| compound | symmetry | system | functional | remark | result |
|---|---|---|---|---|---|
| frolovite (calcium metaborate tetrahydrate) | - | - | r²SCAN+rVV10 | - | nearest neighbours (H–O) 0.96 Å; nearest neighbours (B–O) 1.44 Å; nearest neighbours (Ca–O) 2.39 Å |
| CoFeLaB2 | I-4m2, No. 119 | - | r2SCAN | - | interband ε2 (3 eV) 11; interband ε2 (5 eV) 7.3 |
| CuCdAlS3 | Cm | neutral Al-on-Cu antisite, 36-atom cell, from the pure elements | r2SCAN | doubtful: it includes the strain energy of another functional's geometry | defect formation energy 2.41 eV |
| CuPt7 | Fm-3m, No. 225 | - | r2SCAN | - | colour CIELAB (L*) 90; colour CIELAB (a*) 0.00; colour CIELAB (b*) 4; colour CIELAB (C*) 4 |
| Fm-3m Ag(111)/Cc Cu2GeS3(010) stack | - | - | r²SCAN+rVV10 | this method failed a lab check: work of separation | work of separation 1.22 J/m² |
| Hf3CeO8 | P-1, No. 2 | N-on-O substitution, site 2i at 0.01 0.48 0.12, in the growth that favours it most | r²SCAN with HSE06 band edges | - | formation energy with Fermi level at valence band top (charge +3) -1.94 eV; formation energy with Fermi level at valence band top (charge +2) -0.57 eV; formation energy with Fermi level at valence band top (charge 0) 3.19 eV; formation energy with Fermi level at valence band top (charge -1) 4.69 eV |
| MoHf2S6 | R-3, No. 148 | at 2 GPa | LDA (VWN) | - | net moment 0.11 μB/atom |
| PaIn2NaSe4 | P2/m, No. 10 | - | r²SCAN+rVV10 | - | hole mass (at 6° from the normal to the ab plane) 0.35 m_e; hole mass (along b) 1.4 m_e; hole mass (at 6° from a) 3.9 m_e |
| AlScAg2Se4 | Pmn21, No. 31 | - | r²SCAN+rVV10 | - | hole mass (along a) 0.67 m_e; hole mass (along c) 2.9 m_e; hole mass (along b) 12 m_e |
| calcium metaphosphate | Cc, No. 9 | C-on-O substitution, site 4a at 0.11 0.1 0.54 | r²SCAN with HSE06 band edges | - | emission width at 300 K (hole capture at charge -1) 0.93 eV |
| CuYSi2 (111) | Cmcm, No. 63 | - | r2SCAN | - | work function 3.82 eV |
| Ga3CuAs2Te2 | P-4m2, No. 115 | Cu vacancy | HSE06 | - | transition level above valence band (0/-1) 0.04 eV; transition level below conduction band (0/-1) 0.90 eV |
| CuBaO2Br | Cmcm, No. 63 | - | r2SCAN | - | bulk modulus 46 GPa |
| Ti8C4Bi | C2/m, No. 12 | - | r2SCAN | - | electrons per atom (filled shells, Ti 3d) 2.9; band centre from the Fermi level (filled shells, Ti 3d) -2.09 eV; electrons per atom (filled shells, C 2p) 3.4; band centre from the Fermi level (filled shells, C 2p) -3.53 eV; electrons per atom (filled shells, Bi 6s) 1.7; band centre from the Fermi level (filled shells, Bi 6s) -11.87 eV |
| NbSiSe | P4/nmm | - | r²SCAN+rVV10 | - | shear modulus 42.6 GPa; Young's modulus 105 GPa; Poisson ratio 0.24; density 6.00 g/cm³; hydrostatic bulk modulus 49.1 GPa; universal anisotropy index 6.1 |
| Bi4Se7S | Cm | -1.6% uniaxial strain along [010] | r²SCAN+D3(BJ) | - | hole mass (harmonic mean over directions) 0.260 m_e; energy relative to the unstrained cell 1.409 meV/atom; uniaxial stress, positive in tension -1.000 GPa |